## monoclinic C6H14N4O2 (C2/c, #15)
r2SCAN+rVV10 results
bulk modulus B: 24 GPa

## tetragonal CaCoGa5 (P4/mmm, #123)
DFT-r2SCAN results
bulk modulus B: 78 GPa

## hexagonal Hf9W4Fe (P63/mmc, #194)
DFT-r2SCAN results
bulk modulus B: 145 GPa

## monoclinic Sr3MoO6 (P21/c, #14)
DFT-r2SCAN results
bulk modulus B: 116 GPa

## monoclinic YCuSnSe3 (P21/m, #11)
DFT-r2SCAN results
bulk modulus B: 38 GPa

## rhombohedral V2PtC (R-3m, #166)
DFT-r2SCAN results
bulk modulus B: 257 GPa

## BiAlIrO6 (P-31c)
DFT-r2SCAN results
bulk modulus B: 139 GPa

## rhombohedral Pd2Pt3Hg2Bi4 (R-3m, #166)
DFT-r2SCAN results
bulk modulus B: 100 GPa

## tetragonal FeNi6As (P4/mmm, #123)
DFT-r2SCAN results
bulk modulus B: 196 GPa

## monoclinic Sc5VN6 (C2/m, #12)
DFT-r2SCAN results
bulk modulus B: 213 GPa

## monoclinic double perovskite Sr2CoWO6
r2SCAN+U results
bulk modulus B: 149 GPa

## orthorhombic Sr3Ga3Al2 (Cmcm, #63)
DFT-r2SCAN results
bulk modulus B: 43 GPa